Computed values

- Li3 Ta1 Te4 (space group P4̄3m): r2SCAN+rVV10 shear modulus G 4 GPa, elastic modulus (E) 11 GPa